First-principles data

YMn2Al5 (I4/mmm) by r2SCAN meta-GGA -> average partial charge on yttrium by Bader partitioning 1.25 e, average partial charge on manganese by Bader partitioning -0.60 e, average partial charge on aluminum by Bader partitioning -0.01 e
La1 Mg1 Zn2 (P6₃/mmc, No. 194) by r2SCAN meta-GGA -> average partial charge on lanthanum by Bader partitioning 1.21 e, average partial charge on magnesium by Bader partitioning 1.29 e, average partial charge on zinc by Bader partitioning -1.25 e
As1 Ba1 N1 (C2/m, No. 12) by r²SCAN+rVV10 -> average partial charge on barium by Bader partitioning 1.34 e, average partial charge on arsenic by Bader partitioning -1.14 e, average partial charge on nitrogen by Bader partitioning -0.20 e
Br6 K1 Li2 Mn1 (P1̄, No. 2) by r²SCAN+U+rVV10 -> average partial charge on potassium by Bader partitioning 0.86 e, average partial charge on lithium by Bader partitioning 0.91 e, average partial charge on manganese by Bader partitioning 1.45 e, average partial charge on bromine by Bader partitioning -0.69 e
Fe5 Ni1 Ti6 (Cmmm, No. 65) by r2SCAN meta-GGA -> average partial charge on titanium by Bader partitioning 1.26 e, average partial charge on iron by Bader partitioning -1.25 e, average partial charge on nickel by Bader partitioning -1.32 e
defect spinel Zn₂Ti₃O₈ by r2SCAN meta-GGA -> average partial charge on zinc by Bader partitioning 1.38 e, average partial charge on titanium by Bader partitioning 2.34 e, average partial charge on oxygen by Bader partitioning -1.22 e
O8 P2 Rb2 Ti1 (P3̄, No. 147) by r2SCAN meta-GGA -> average partial charge on rubidium by Bader partitioning 0.89 e, average partial charge on titanium by Bader partitioning 2.47 e, average partial charge on phosphorus by Bader partitioning 3.88 e, average partial charge on oxygen by Bader partitioning -1.50 e
Ba2 Ge1 Se2 Te2 (P2₁/m, No. 11) by r²SCAN+rVV10 -> average partial charge on barium by Bader partitioning 1.46 e, average partial charge on germanium by Bader partitioning 0.72 e, average partial charge on tellurium by Bader partitioning -0.83 e, average partial charge on selenium by Bader partitioning -0.98 e
O6 Sr3 V2 (P1̄, No. 2) by r²SCAN+U -> average partial charge on strontium by Bader partitioning 1.57 e, average partial charge on vanadium by Bader partitioning 1.84 e, average partial charge on oxygen by Bader partitioning -1.40 e
Ca8SnBi5 (I-4) by r²SCAN+rVV10 -> average partial charge on calcium by Bader partitioning 1.36 e, average partial charge on tin by Bader partitioning -1.48 e, average partial charge on bismuth by Bader partitioning -1.89 e
Cu1 Ge2 La1 Mn1 (I4̄m2, No. 119) by r2SCAN meta-GGA -> average partial charge on lanthanum by Bader partitioning 1.50 e, average partial charge on manganese by Bader partitioning 0.52 e, average partial charge on copper by Bader partitioning -0.20 e, average partial charge on germanium by Bader partitioning -0.91 e
Au2 In1 Sr5 (I4/mcm, No. 140) by r2SCAN meta-GGA -> average partial charge on strontium by Bader partitioning 1.22 e, average partial charge on gold by Bader partitioning -1.72 e, average partial charge on indium by Bader partitioning -2.62 e
S4 Sc8 Se3 (C2/m, No. 12) by r2SCAN meta-GGA -> average partial charge on scandium by Bader partitioning 1.48 e, average partial charge on selenium by Bader partitioning -1.62 e, average partial charge on sulfur by Bader partitioning -1.75 e
Ag1 Se7 Te4 (Cm, No. 8) by r²SCAN+rVV10 -> average partial charge on silver by Bader partitioning 0.37 e, average partial charge on tellurium by Bader partitioning 0.66 e, average partial charge on selenium by Bader partitioning -0.43 e
GeP2Se6 (R3) by r²SCAN+rVV10 -> average partial charge on germanium by Bader partitioning 1.01 e, average partial charge on phosphorus by Bader partitioning 0.39 e, average partial charge on selenium by Bader partitioning -0.30 e
spinel Er₂CdS₄ by r2SCAN meta-GGA -> average partial charge on erbium by Bader partitioning 1.99 e, average partial charge on cadmium by Bader partitioning 1.02 e, average partial charge on sulfur by Bader partitioning -1.25 e
Ag4 Ga2 Mg3 (C2/m, No. 12) by r2SCAN meta-GGA -> average partial charge on magnesium by Bader partitioning 1.57 e, average partial charge on silver by Bader partitioning -0.95 e, average partial charge on gallium by Bader partitioning -0.46 e
As1 Bi1 Sn2 (R3̄m, No. 166) by r²SCAN+rVV10 -> average partial charge on tin by Bader partitioning 0.46 e, average partial charge on bismuth by Bader partitioning -0.23 e, average partial charge on arsenic by Bader partitioning -0.69 e
Br4 In3 Tl1 (Cmmm, No. 65) by r²SCAN+rVV10 -> average partial charge on thallium by Bader partitioning 0.66 e, average partial charge on indium by Bader partitioning 0.72 e, average partial charge on bromine by Bader partitioning -0.71 e
Cl4 Ge1 Na1 Tl1 (P2₁/m, No. 11) by r²SCAN+rVV10 -> average partial charge on sodium by Bader partitioning 0.90 e, average partial charge on thallium by Bader partitioning 0.73 e, average partial charge on germanium by Bader partitioning 1.14 e, average partial charge on chlorine by Bader partitioning -0.69 e
RbRuF5 (C2/c) by r2SCAN meta-GGA -> average partial charge on rubidium by Bader partitioning 0.94 e, average partial charge on ruthenium by Bader partitioning 2.21 e, average partial charge on fluorine by Bader partitioning -0.63 e
Ag2 Ga1 La1 (Amm2, No. 38) by r2SCAN meta-GGA -> average partial charge on lanthanum by Bader partitioning 1.48 e, average partial charge on silver by Bader partitioning -0.58 e, average partial charge on gallium by Bader partitioning -0.33 e
I6 In2 K3 Tl1 (C2/m, No. 12) by r²SCAN+rVV10 -> average partial charge on potassium by Bader partitioning 0.82 e, average partial charge on thallium by Bader partitioning 0.60 e, average partial charge on indium by Bader partitioning 0.64 e, average partial charge on iodine by Bader partitioning -0.73 e
Mg3AgIn12 (P4/mmm) by r2SCAN meta-GGA -> average partial charge on magnesium by Bader partitioning 1.44 e, average partial charge on silver by Bader partitioning -0.22 e, average partial charge on indium by Bader partitioning -0.34 e